Computed values

Within r²SCAN, Va_{O}× in Ba2YFeO6 [Fm-3m, #225] is found to have a change in total cell magnetization due to one vacancy of 1.3 μ_B.

Within r²SCAN, Va_{O}× in Al4GeO2(AsO4)4 [P1, #1] is found to have a change in total cell magnetization due to one vacancy of 0.00 μ_B.

Within r²SCAN, Va_{O}× in Ba2CoNbO6 [I4/mmm, #139] is found to have a change in total cell magnetization due to one vacancy of 4 μ_B.

Va_{O}× in Sr2MnFeO6 [P4/mmm, #123] was studied in r²SCAN+U, where its change in total cell magnetization due to one vacancy equals -0.27 μ_B.